We ran BLYP on ordered Si0.5Ge0.125Sn0.375 (R3) (remark: doubtful: it includes the strain energy of another functional's geometry) and found that its formation energy is 0.40 eV/atom.
When Ga2MgGeN4 (I-42m) is calculated with DFT-HSE06, the formation energy is -0.57 eV/atom.
We ran DFT-r2SCAN on Sn4Pt3 (C2/m) and found that its formation energy is -0.47 eV/atom.
When CoSc4Te (P2_1/m) is calculated with DFT-r2SCAN, the formation energy is -0.51 eV/atom.
When AuRhSc (P6_3/mmc) is calculated with DFT-r2SCAN, the formation energy is -0.75 eV/atom.
When Pd3SnSSe4 (P3m1) is calculated with DFT-r2SCAN (remark: doubtful: it includes the strain energy of another functional's geometry), the formation energy is -0.29 eV/atom.
We ran DFT-PBEsol on MgAlGaO4 (Cm) and found that its formation energy is -2.61 eV/atom.
When ordered Ta2Ge0.5Si0.5C (P-6m2) is calculated with DFT-r2SCAN, the formation energy is -0.55 eV/atom.
We ran r2SCAN+D3(BJ) on magnesium silicon arsenide (Pna2_1) and found that its formation energy is -0.41 eV/atom.
We ran DFT-PBEsol on CdCu2Nd2 (Immm) and found that its formation energy is -0.19 eV/atom.
We ran r2SCAN+U on Fe4CaO6 (Cmcm) and found that its formation energy is -1.90 eV/atom.
We ran DFT-r2SCAN on Nb3N5 (C2/m) (non-spin-polarized) and found that its formation energy is -1.00 eV/atom.
We ran DFT-PBEsol on ordered Hf1.5Zr0.5TaN3 (C2) and found that its formation energy is -1.62 eV/atom.
When arsenopyrite-type FeAsTe is calculated with DFT-r2SCAN, the formation energy is -0.12 eV/atom.
We ran revTPSS on wolframite indium niobate and found that its formation energy is -2.24 eV/atom.
We ran r2SCAN+rVV10 on sulfur tetrabromide (Ama2) and found that its formation energy is -0.04 eV/atom.
We ran r2SCAN+rVV10 on C17H14ClIO2S (P-1) and found that its formation energy is -0.09 eV/atom.
We ran DFT-PBEsol on BiSnCoSb (Pm) and found that its formation energy is 0.37 eV/atom.
We ran r2SCAN+U on Ni4CoO8 (C2/m) and found that its formation energy is -0.93 eV/atom.
We ran r2SCAN+rVV10 on Tl3In2O10H5 (Pmn2_1) and found that its formation energy is -1.21 eV/atom.
When Mo2TaSe2Te4 (P3m1) is calculated with DFT (LDA), the formation energy is -0.46 eV/atom.
When IrRuMg4Si2 (P-6m2) is calculated with DFT-r2SCAN, the formation energy is -0.49 eV/atom.
Experimentally, NaCN (Fm-3m) has a formation enthalpy of -87.5 kJ/mol (298 K). When sodium cyanide (Pnma) is calculated with DFT-PBEsol, the formation energy is -0.10 eV/atom.
We ran DFT-r2SCAN on Ru5Mn3 (I4/mmm) (remark: not the ground state; doubtful) and found that its formation energy is 0.03 eV/atom.